At the DFT-r2SCAN level, Sr2Cu3Ga5 (space group #72) shows a unit cell volume (40 atoms) of 764.0 Å³ and a volume per atom of 19.10 Å³. According to DFT-r2SCAN, CuGa3As2Se2 (space group #115) has a unit cell volume (Z = 1) of 178.4 Å³. At the DFT-HSE06 level, Cu2AlGaSe2Te2 (space group #5) shows a unit cell volume (16 atoms) of 402.7 Å³. At the GFN1-xTB (tight binding) level, B3 BeTe shows a volume of the unit cell of 171.3 Å³ and a number of formula units Z of 4.